Calculated properties

Within HISS+SOC, MgSbO3 in No. 148 (same cell size and shape as MgBiO3) is found to have a calculated E_g of 2.97 eV.
Within r²SCAN, gallium aluminum carbide (GaAl2C) in No. 194 is found to have a superconducting energy gap of 0.36 meV, a relative spread of the superconducting gap of 150 %, a London penetration depth λ_L of 45 nm, a coherence length of 370 nm, a renormalized Sommerfeld coefficient γ_0(1 + λ_ep) of 2.3 mJ/(K² mol of formula units) and a total DOS at the Fermi level (both spins) of 0.15 per eV per atom.
radium rhenium fluoride (RaReF6) in No. 166 was studied in r2SCAN shifted to the HSE06 gap, where its photon energy at which the direct absorption coefficient reaches 1 μm⁻¹ equals 6.00 eV, its calculated absorption onset energy minus bandgap equals 1.92 eV, its photon energy at which the direct absorption coefficient reaches 10 μm⁻¹ equals 7.79 eV, its α_dir(589 nm) equals 0.00 per μm and its ideal solar cell efficiency for a 0.5 μm thick absorber with direct absorption only equals 0.0 %.
Within HSE, Li5Fe2(CO3)2(PO4)2 in No. 1 is found to have a highest Fe on-site moment magnitude within atom-centered spheres of 4.04 μB.
Al on Si's site in Ir3Si5 in P21/c was studied in a hydrogen-like model (on r2SCAN's band mass) (remark: a hydrogen-like estimate), where its depth ΔE of the deepest defect level from the closer of E_c and E_v equals 0.01 eV and its acceptor charge transition level referenced to the VBM equals 0.01 eV.
Within r2SCAN+rVV10, a film of Ti4O5(101) on LuTaO4(010) is found to have a shortest interatomic distance across the interface of 1.96 Å and an interface dipole of -0.916 eV.
Within r2SCAN+U shifted to the HSE06 gap, radium vanadium oxide (RaV2O5) in No. 59 is found to have a photon energy at which the direct absorption coefficient reaches 1 μm⁻¹ of 3.49 eV, a calculated absorption onset energy minus bandgap of 0.12 eV, a photon energy at which the direct absorption coefficient reaches 10 μm⁻¹ of 4.10 eV, an α_dir(589 nm) of 0.00 per μm and an ideal solar cell efficiency for a 0.5 μm thick absorber with direct absorption only of 1.3 %.
nickel aluminum oxide (Ni2AlO4) in No. 74 was studied in r2SCAN+U, where its logarithmic volume derivative of the magnetic moment equals 0.88 and its bulk modulus −V(∂P/∂V) equals 165 GPa.
Y8AsP3Sb4 in I4/mmm was studied in GGA-PBEsol, where its ΔE_f equals -1.33 eV atom⁻¹.
Y4CO3 in P2/c was studied in r²SCAN, where its daylight transmittance of a 10 nm film equals 88 %, its width of the energy range where the principal components of Re ε differ in sign equals 0.00 eV and its average interband ε₂ between 800 and 2500 nm equals 8.3.
Holes in SrBi6O4(PO4)4 in P-1 was studied in r2SCAN with spin–orbit coupling (remark: The holes are so heavy that they may hop rather than move in bands, which the calculation assumes), where its 300 K Seebeck coefficient when doped to 1e+18 carriers per cubic centimeter equals 722 μV K⁻¹, its 300 K Seebeck coefficient when doped to 1e+19 carriers per cubic centimeter equals 524 μV K⁻¹, its 300 K Seebeck coefficient when doped to 1e+20 carriers per cubic centimeter equals 327 μV K⁻¹ and its 300 K Seebeck coefficient when doped to 1e+21 carriers per cubic centimeter equals 135 μV K⁻¹.
CsCaSbCl6 in No. 149 was studied in HSE, where its cell volume per atom equals 37.3 Å^3/atom.